Simulation summary

PBEsol+DMFT run on TiMoS4 (space group Pm) finished: Sommerfeld coefficient = 10.476 mJ/(mol K²)
PBEsol+DMFT run on Sn3NbN (space group Pm-3m) finished: Sommerfeld coefficient = 8.580 mJ/(mol K²)
PBEsol+DMFT run on niobium(II) oxide (NbO) (space group Pm-3m), -0.75% uniaxial strain along [111] finished: Sommerfeld coefficient = 2.558 mJ/(mol K²) [lab value: unstrained NbO (ordered defect NaCl, Pm-3m): Sommerfeld coefficient 2.48 mJ/(mol K²)]
PBEsol+DMFT run on NbCo3NiAg (space group R3m), at 2 GPa finished: Sommerfeld coefficient = 45.534 mJ/(mol K²)